Simulation summary

Calculations on MgZrIr₂ in Fm-3m, No. 225 with r²SCAN yield an average Bader volume of Mg of 5.0 Å3, an average Bader volume of Zr of 11.8 Å3 and an average Bader volume of Ir of 24.1 Å3.

With r²SCAN, we obtain for HfTi₂ZnN in P4/mmm, No. 123 an average Bader volume of Hf of 15.4 Å3, an average Bader volume of Ti of 11.9 Å3, an average Bader volume of Zn of 22.4 Å3 and an average Bader volume of N of 11.7 Å3.

Calculations on Ba₂PbPuO₆ in Fm-3m, No. 225 with r²SCAN+U yield an average Bader volume of Ba of 24.4 Å3, an average Bader volume of Pb of 13.1 Å3, an average Bader volume of Pu of 15.2 Å3 and an average Bader volume of O of 14.6 Å3.

With r²SCAN+rVV10, we obtain for In₂HfI₂Br₄ in C2/m, No. 12 an average Bader volume of In of 31.6 Å3, an average Bader volume of Hf of 12.9 Å3, an average Bader volume of I of 44.0 Å3 and an average Bader volume of Br of 35.5 Å3.

Calculations on KLi₂AcSb₂ in P-3m1, No. 164 with r²SCAN+rVV10 yield an average Bader volume of K of 23.2 Å3, an average Bader volume of Li of 4.4 Å3, an average Bader volume of Ac of 28.6 Å3 and an average Bader volume of Sb of 59.4 Å3.

Calculations on CrPuO3 in Pnma with r²SCAN+U yield an average Bader volume of Cr of 7.3 Å3, an average Bader volume of Pu of 16.9 Å3 and an average Bader volume of O of 11.1 Å3.

With r²SCAN, we obtain for MnPd₂Cu in Fm-3m, No. 225 an average Bader volume of Mn of 10.7 Å3, an average Bader volume of Pd of 16.9 Å3 and an average Bader volume of Cu of 11.6 Å3.

With r²SCAN, we obtain for tetragonal Ru₂Sn₃ an average Bader volume of Ru of 19.0 Å3 and an average Bader volume of Sn of 19.2 Å3.

Calculations on Y₆Ag₅Ga in Cmmm, No. 65 with r²SCAN yield an average Bader volume of Y of 17.2 Å3, an average Bader volume of Ag of 30.2 Å3 and an average Bader volume of Ga of 30.5 Å3.

Calculations on Y₆GaSn₂ in P-62m, No. 189 with r²SCAN yield an average Bader volume of Y of 20.8 Å3, an average Bader volume of Ga of 39.5 Å3 and an average Bader volume of Sn of 45.5 Å3.

With r²SCAN, we obtain for LiLaSbH in P4/nmm, No. 129 an average Bader volume of Li of 3.8 Å3, an average Bader volume of La of 22.6 Å3, an average Bader volume of Sb of 45.8 Å3 and an average Bader volume of H of 8.4 Å3.

With r²SCAN, we obtain for Sc₂ZrCuO in P4/mmm, No. 123 an average Bader volume of Sc of 12.1 Å3, an average Bader volume of Zr of 17.9 Å3, an average Bader volume of Cu of 28.6 Å3 and an average Bader volume of O of 10.8 Å3.

With r²SCAN+rVV10, we obtain for RbNa₃Ga₄Se₆ in C2/m, No. 12 an average Bader volume of Rb of 24.8 Å3, an average Bader volume of Na of 10.7 Å3, an average Bader volume of Ga of 17.4 Å3 and an average Bader volume of Se of 38.2 Å3.

With r²SCAN, we obtain for AgPdAuO₄ in Imma, No. 74 an average Bader volume of Ag of 19.9 Å3, an average Bader volume of Pd of 11.1 Å3, an average Bader volume of Au of 17.1 Å3 and an average Bader volume of O of 11.3 Å3.

Calculations on Ti₄PdN₂ in Cmcm, No. 63 with r²SCAN yield an average Bader volume of Ti of 10.0 Å3, an average Bader volume of Pd of 23.3 Å3 and an average Bader volume of N of 12.0 Å3.

Calculations on PdZr₂S₄ in Cm, No. 8 with r²SCAN yield an average Bader volume of Pd of 19.5 Å3, an average Bader volume of Zr of 12.5 Å3 and an average Bader volume of S of 26.1 Å3.

With r²SCAN, we obtain for IrAu₅Zn₆ in C2/m, No. 12 an average Bader volume of Ir of 19.5 Å3, an average Bader volume of Au of 19.4 Å3 and an average Bader volume of Zn of 11.1 Å3.

With r²SCAN, we obtain for Y₂Pt₅Cu₂Ga in P4/mbm, No. 127 an average Bader volume of Y of 13.6 Å3, an average Bader volume of Pt of 20.6 Å3, an average Bader volume of Cu of 11.0 Å3 and an average Bader volume of Ga of 13.4 Å3.

Calculations on Hf₂Ti in Pnma, No. 62 with r²SCAN yield an average Bader volume of Hf of 22.1 Å3 and an average Bader volume of Ti of 18.0 Å3.

Calculations on K₃GaTe₃ in P2₁/c, No. 14 with r²SCAN+rVV10 yield an average Bader volume of K of 23.8 Å3, an average Bader volume of Ga of 17.5 Å3 and an average Bader volume of Te of 56.2 Å3.

With r²SCAN, we obtain for WCo in R-3m, No. 166 an average Bader volume of W of 14.9 Å3 and an average Bader volume of Co of 10.9 Å3.

Calculations on NaC6O2Br4 in P21/c with r²SCAN+rVV10 yield an average Bader volume of Na of 9.3 Å3, an average Bader volume of C of 8.4 Å3, an average Bader volume of O of 17.3 Å3 and an average Bader volume of Br of 32.7 Å3.

With r²SCAN+rVV10, we obtain for Cs₃KMg₂I₈ in P-3m1, No. 164 an average Bader volume of Cs of 45.0 Å3, an average Bader volume of K of 20.4 Å3, an average Bader volume of Mg of 7.0 Å3 and an average Bader volume of I of 62.4 Å3.

Calculations on Nd2NiGa12 in P4/nbm with r²SCAN yield an average Bader volume of Nd of 20.8 Å3, an average Bader volume of Ni of 14.4 Å3 and an average Bader volume of Ga of 18.4 Å3.

With r²SCAN, we obtain for Sr2AgGa7 in P-4m2 an average Bader volume of Sr of 19.3 Å3, an average Bader volume of Ag of 22.9 Å3 and an average Bader volume of Ga of 21.3 Å3.

Calculations on CrPt9Ga2 in P4/mmm with r²SCAN yield an average Bader volume of Cr of 9.4 Å3, an average Bader volume of Pt of 16.5 Å3 and an average Bader volume of Ga of 10.3 Å3.

With r²SCAN, we obtain for TbPdGe₂ in Immm, No. 71 an average Bader volume of Tb of 17.5 Å3, an average Bader volume of Pd of 19.9 Å3 and an average Bader volume of Ge of 19.9 Å3.

With r²SCAN, we obtain for Au8ZnAl2 in C2/m an average Bader volume of Au of 20.7 Å3, an average Bader volume of Zn of 13.2 Å3 and an average Bader volume of Al of 6.0 Å3.

Calculations on Mg₂Ir₅InSi₂ in P4/mbm, No. 127 with r²SCAN yield an average Bader volume of Mg of 5.6 Å3, an average Bader volume of Ir of 22.6 Å3, an average Bader volume of In of 14.5 Å3 and an average Bader volume of Si of 8.1 Å3.

Calculations on Rb₂PtCl₄F₂ in I4/mmm, No. 139 with r²SCAN+rVV10 yield an average Bader volume of Rb of 26.5 Å3, an average Bader volume of Pt of 13.4 Å3, an average Bader volume of Cl of 28.4 Å3 and an average Bader volume of F of 17.5 Å3.

Calculations on SrSb₂S₄ in Cmcm, No. 63 with r²SCAN+rVV10 yield an average Bader volume of Sr of 19.0 Å3, an average Bader volume of Sb of 19.8 Å3 and an average Bader volume of S of 28.3 Å3.

With r²SCAN, we obtain for PdPtCuIn in I-4m2, No. 119 an average Bader volume of Pd of 16.3 Å3, an average Bader volume of Pt of 19.4 Å3, an average Bader volume of Cu of 11.6 Å3 and an average Bader volume of In of 14.0 Å3.